Simulation summary

We ran r2SCAN on the sodium manganese oxide NaMn₄O₈ [C2/m] and found that its conventional cell volume (26 atoms) is 263.9 Å³.
We ran r2SCAN+rVV10 on the lanthanum thorium iodide LaThI₆ [I4/m] and found that its conventional cell volume is 1261 Å³, its number of formula units Z is 4 and its volume per atom is 39.41 Å³.
We ran PBEsol on LuVO₃ perovskite and found that its conventional cell volume (Z = 4) is 212.6 Å³ and its volume per atom is 10.63 Å³.
We ran r2SCAN on the iridium tantalum oxide IrTaO₄ [I4₁md] and found that its conventional cell volume (24 atoms) is 272.4 Å³.